NbIr(101)/TiAlN₂(001) [rock salt (100)]; r2SCAN+rVV10; work of separation: 3.62 J/m²; shortest distance across: 2.33 Å; contact potential: 2.71 eV
Bi2 Ca2 Cs1 Rb1 (P4mm), neutral Bi self-interstitial (Biᵢ), pure-element reservoirs, 24-atom supercell; MS0 (remark: doubtful: it includes the strain energy of another functional's geometry); formation energy: 1.11 eV
Ag2 Bi1 Sb1 (Pmma), periodic 1/1 multilayer; r²SCAN; mean distance from Sb to its 12 nearest neighbours: 3.494 Å
Hf3 Mg1 Pd4 (P4/mmm); r²SCAN; nearest neighbours (Hf–Pd): 2.83 Å; nearest neighbours (Mg–Pd): 2.86 Å
LaNiAl (Pnma); r²SCAN; theoretical band gap: 0.00 eV; vs experiment: LaNiAl (phase not stated): band gap 0 eV (a metal, no gap)
GaSb(110)/Os interface; r2SCAN with HSE06 band edges (remark: this method failed a lab check: a barrier's change between two contacts on one III–V crystal; this method failed a lab check: a barrier's change between two nitrides or other such compounds on Si or Ge); electron barrier: 0.136 eV; hole barrier: 0.401 eV
non-crystalline silicon calcium oxynitride (Ca/(Si+Ca) = 0.49, N/(N+O) = 0.26); r2SCAN+rVV10 (remark: a learned potential made the glass); density: 2.90 g/cm³
Sn2GeSi (P-6m2); GGA-PBEsol; volume: 27.7 Å³/atom
Tl2Cu2GeTe4 (Fmm2); r2SCAN+rVV10; states at the Fermi level per eV per atom of its element (Tl 6s): 0.001; states at the Fermi level per eV per atom of its element (Tl 6p): 0.005; states at the Fermi level per eV per atom of its element (Cu 3d): 0.022; states at the Fermi level per eV per atom of its element (Ge 4s): 0.008; states at the Fermi level per eV per atom of its element (Ge 4p): 0.002; states at the Fermi level per eV per atom of its element (Te 5s): 0.001
ZnSiN2 (I-42d), (102) surface, ending in N over Zn2Si2N2, from the bulk band edges; r²SCAN; surface ionization energy: 6.59 eV
V8 W3 Zr1 (P3m1); r²SCAN; field gradient Vzz (Zr): 2.43 ×10²¹ V/m²; field gradient's asymmetry (Zr): 0.00; quadrupole coupling size (Zr): 10.3 MHz; highest NQR line (Zr): 3.10 MHz
Ga3 Si1 Y2 (Pmm2); r²SCAN; phonon-limited resistivity at 300 K: 34.0 μΩ cm
C₁₂H₁₅Cl₃NO₅P (P2₁); r2SCAN+rVV10; energy above hull: 316 meV/atom; cohesive energy: 4.52 eV/atom; density: 1.76 g/cm³
As2 O6 Pd1 (Pmna); r2SCAN with spin–orbit coupling; valence spin splitting: 0.00 meV; valence spin splitting coefficient α: 0.00 eV Å; conduction spin splitting: 0.00 meV; conduction spin splitting coefficient α: 0.00 eV Å
La2 Pa1 Rb2 Se6 (C2/m); r2SCAN+rVV10; magnetisation: 0.030 T
Li1 P1 Sr1 (P6₃/mmc), (101̄2) surface plane; r²SCAN; surface energy: 0.82 J/m2
YFe2B2C (I4/mmm); r²SCAN; interband ε2 (3 eV): 13; interband ε2 (5 eV): 6.6
Ga₂AsP(112) [zincblende (110)] deposited on CuGaSe₂(110), fit 2; r2SCAN+rVV10 (remark: not checked against measurements); valence offset (film less substrate): -0.23 eV; conduction offset (film less substrate): 0.58 eV
Ca2 H2 O5 Si1 (Pbca); r2SCAN shifted to the HSE06 gap; onset of direct absorption at 1 per μm: 6.84 eV; theoretical onset above band gap: 0.34 eV; onset of direct absorption at 10 per μm: 7.89 eV; direct absorption at 589 nm: 0.00 per μm; efficiency of an ideal solar cell 0.5 μm thick by direct absorption: 0.0 %
Ca1 In4 Ni1 (Cmcm); the RPA on formation and cohesion (on r2SCAN's orbitals); cohesive energy by the RPA: 2.93 eV per atom
R-3m Pt2Te3(0001) on P3121 Se(10-10); r2SCAN+rVV10; shortest distance across: 3.37 Å; interface dipole: 0.00 eV
sodalite-type Ca₄Al₆O₁₃, substitutional Cl impurity at the O site (ClO), 2a site at x = 0, y = 0, z = 0, growth conditions giving the lowest defect formation energy; r2SCAN with HSE06 band edges; formation energy with Fermi level at valence band top (charge +1): -3.20 eV; formation energy with Fermi level at valence band top (charge 0): 2.02 eV; formation energy with Fermi level at valence band top (charge -1): 7.32 eV
Li3SbS4 (I4/mmm), at 1.5 GPa; EV93 (remark: doubtful: the average over energy may be far from the value at the Fermi level itself, and can even change the other way); density of states within about 0.2 eV of the Fermi level: 0.475 states/eV per atom
Cl6 Pu1 Rb1 Y1 (P3̄1c); r2SCAN+rVV10; sizes of spin moments (with spin-orbit coupling, Pu): 5.19 μB; net spin moment (with spin-orbit coupling): 5.86 μB per formula unit